DFT results

| formula | symmetry | system | measured | theory | remark | result |
|---|---|---|---|---|---|---|
| cubic boron nitride | - | $\mathrm{O_{N}}$–$\mathrm{O_{N}}$ pair | - | HSE06 hybrid DFT | - | E$_{bind}$ (Fermi level at the valence band maximum, energy cost of separating the pair) -0.75 eV; E$_{bind}$ (Fermi level in the middle of the gap, energy cost of separating the pair) -0.75 eV; E$_{bind}$ (Fermi level at the conduction band minimum, energy cost of separating the pair) 1.29 eV; E$_{bind}$ (neutral pair from neutral constituents, energy cost of separating the pair) 2.07 eV |
| BiRuSe | P21/c | - | - | r2SCAN meta-GGA | - | mean atomic volume 21.2 Å³/atom |
| Cd2SnSiAsSb3 | P1 | - | - | PET-OMat-S (machine-learned potential) | - | mean atomic volume 32.0 Å³/atom |
| L21 InCu$_2$Dy | - | - | - | r2SCAN meta-GGA | - | unscreened Drude plasma energy 5.02 eV; position of the lowest plasmon resonance 13.42 eV; fraction of incident sunlight absorbed by an opaque specimen 45 %; T$_{lum}$ (film thickness 10 nm) 26 %; absorptive part ε$_2$ of the interband dielectric function averaged from 800 to 2500 nm 22 |
| tetragonal Pd$_{12}$NbY$_3$ | P4/mmm, #123 | - | - | r2SCAN meta-GGA | - | G-modulus 71.2 GPa; Young's modulus E 185 GPa; transverse contraction ratio 0.30; volumetric mass density 10.2 g/cm³; hydrostatic bulk modulus 152 GPa; Ranganathan–Ostoja-Starzewski anisotropy index 0.17 |
| orthorhombic ThAgCsTe$_3$ | Cmcm, #63 | - | - | r2SCAN+rVV10 | - | calculated smallest direct gap including spin–orbit coupling (SOC) 1.58 eV |
| cubic RhBiS | P2$_1$3, #198 | $\mathrm{V_{Bi}}$, under the most favorable growth conditions for the defect | - | r2SCAN with HSE06 band edges | further charges may be stable | E$_f$(q = +2, E$_F$ = E$_{VBM}$) 2.09 eV; E$_f$(q = +1, E$_F$ = E$_{VBM}$) 2.32 eV; E$_f$(q = 0, E$_F$ = E$_{VBM}$) 2.91 eV; E$_f$(q = -1, E$_F$ = E$_{VBM}$) 3.74 eV |
| rhombohedral Ba$_4$N$_2$HI | R$\bar{3}$m, #166 | uniaxial strain ∥ [0001]: +1.5% | - | r2SCAN meta-GGA | - | mean atomic volume 28.1 Å³/atom |
| triclinic Fe$_2$BaKBr$_8$ | P1, #1 | - | - | r2SCAN+U+rVV10 | - | mean atomic volume 33.1 Å³/atom |
| tetragonal ZnBa$_2$ | I4/mmm, #139 | - | - | r2SCAN meta-GGA | - | bulk resistivity at room temperature 45.1 μΩ cm |
| monoclinic VCeO$_4$Cl | C2/m, #12 | - | - | r2SCAN meta-GGA | without LO-TO splitting | highest Γ-point phonon frequency 906 cm^-1 |
| monoclinic VNaF$_6$ | C2/m, #12 | - | - | r2SCAN meta-GGA | - | m$_e$* (⊥ ab) 20 mₑ; electron mass parallel to the b-axis 21 mₑ; electron effective mass m$_e$* along the a direction 24 mₑ |
| Li3Sr2TaN4 | Pnnm | - | - | r2SCAN meta-GGA | - | highest polar LO phonon frequency 823 cm^-1 |
| Cs2NaScBi2 | Ibam | - | - | r2SCAN+rVV10 | - | size of the Na NMR quadrupolar coupling C$_Q$ 1.97 MHz; highest ν$_{NQR}$(Na) 1.13 MHz; V$_{zz}$ at the Sc nucleus -1.98 ×10²¹ V/m²; EFG asymmetry parameter η at the Sc site 0.38; size of the Sc NMR quadrupolar coupling C$_Q$ 10.5 MHz; highest ν$_{NQR}$(Sc) 2.22 MHz |
| Ca2CdO2Cl2 | C2/m | - | - | r2SCAN with spin–orbit coupling | - | hole-band spin splitting 0.00 meV; valence-band spin-splitting strength α$_v$ 0.00 eV Å; conduction band spin-splitting energy 0.00 meV; SOC-induced spin-splitting parameter α (conduction band) 0.00 eV Å |
| monoclinic NbKOBr$_2$Cl$_2$ | C2, #5 | - | - | r2SCAN+rVV10 | - | effective mass of electrons 2.40 mₑ |
| rhombohedral Al$_3$PdHf$_2$ | R$\bar{3}$m, #166 | - | - | HSE12s | - | lowest optical phonon frequency at Γ (imaginary shown as negative) 112.2 cm^-1 |
| NaAlSnO4 | I-4 | - | - | MACE-MPA-0 (machine-learned potential) | - | stiffness matrix element C44 27.10 GPa; ν$_H$ 0.272; v$_L$ (polycrystal) 4.596 km/s; polycrystalline transverse sound velocity 2.570 km/s; elastic Debye temperature θ$_D$ 336.2 K |
| tetragonal Y$_2$Mo$_3$O$_{12}$ (yttrium molybdate) | P$\bar{4}$2$_1$m, #113 | $\mathrm{O_{i}}$ | - | r2SCAN with HSE06 band edges | - | ZPL (h⁺ capture at q = -1) 3.00 eV; lattice reorganization energy λ (h⁺ capture, initial q = -1) 2.33 eV |
| Sc3Ir | Cmcm | - | - | r2SCAN meta-GGA | - | plasma frequency ω$_p$ 2.51 eV; rms electron group velocity at E$_F$ 2.33 ×10⁵ m/s; ρ$_0$ × λ 19.5 ×10⁻¹⁶ Ω m²; smallest principal plasma frequency 1.61 eV; maximum Drude plasma frequency 3.21 eV; resistivity–mean free path product along the best axis 12.0 ×10⁻¹⁶ Ω m² |
| tetragonal Bi$_2$AlBa | P4/nmm, #129 | - | - | r2SCAN+rVV10 | - | size of the Al NMR quadrupolar coupling C$_Q$ 8.35 MHz; highest ν$_{NQR}$(Al) 2.51 MHz |
| orthorhombic Al$_6$PtIr$_5$ | Cmmm, #65 | - | - | r2SCAN meta-GGA | - | bulk modulus B 241 GPa |
| rhombohedral Al$_7$Mg$_2$Sr$_3$ | R$\bar{3}$m, #166 | - | - | r2SCAN meta-GGA | - | reflectance (λ = 450 nm) 63 %; reflectance (λ = 550 nm) 64 %; reflectance (λ = 633 nm) 62 %; reflectance (λ = 650 nm) 62 % |
| SnTe | R-3m | +1.5% biaxial strain in the (0001) plane, other dimensions held | - | optPBE-vdW | - | lowest optical phonon frequency at Γ (imaginary shown as negative) 39.64 cm^-1 |
| tetragonal Be$_3$MgTe$_4$ | I$\bar{4}$2m, #121 | - | - | HSE06 with spin-orbit coupling where it matters, at 300 K | - | density of states effective mass of holes calculated with the HSE06 hybrid functional 0.50 mₑ |
| trigonal EuCs$_2$F$_6$ | P$\bar{3}$m1, #164 | - | - | r2SCAN meta-GGA | - | E above hull 0.0 meV/atom; atomization energy per atom 4.11 eV atom⁻¹; volumetric mass density 4.83 g/cm³ |
| Ag2CdSiTe2Se2 | C2 | - | - | r2SCAN and r2SCAN+rVV10 | - | static k value 11.0 |
| Ca2HfTaN4 | P2/m | - | - | r2SCAN meta-GGA | - | wavelength of the dip in reflectivity 700 nm; reflectance R(λ$_{dip}$) 4 % |
| orthorhombic ZrO$_2$ (zirconium(IV) oxide) | Pbca, #61 | - | ZrO2 (phase not stated): electronic permittivity 4.8 (from refractive index squared), refractive index 2.19 | DFT (PBEsol) | - | lowest optical phonon frequency at Γ (imaginary shown as negative) 96.14 cm^-1; relative permittivity ε$_r$ (electronic contribution, averaged over directions) 4.842; long-wavelength refractive index n$_∞$ averaged over polarisation directions 2.200 |
| Rb2HfSb2O6 | C2/m | - | - | r2SCAN with spin–orbit coupling | - | hole-band spin splitting 0.00 meV; valence-band spin-splitting strength α$_v$ 0.00 eV Å; conduction band spin-splitting energy 0.00 meV; SOC-induced spin-splitting parameter α (conduction band) 0.00 eV Å |
| BaSe3 | P-421m | N on Se's site, site 2c at 0 0.5 0.17 | - | r2SCAN+rVV10 with HSE06 band edges | - | ZPL (h⁺ capture at q = -1) 1.13 eV; lattice reorganization energy λ (h⁺ capture, initial q = -1) 0.45 eV; average phonon energy ⟨ħω⟩ for hole trapping at a defect of charge -1 25 meV; S (Huang–Rhys, lower bound) for h⁺ capture at q = -1 18.1; classical NMP hole-capture barrier (initial charge state -1) 0.26 eV; emission peak energy for radiative hole capture in charge state -1 0.68 eV |
| orthorhombic WZr$_3$N$_6$ | Cmc2$_1$, #36 | - | - | r2SCAN meta-GGA | - | mean atomic volume 12.5 Å³/atom |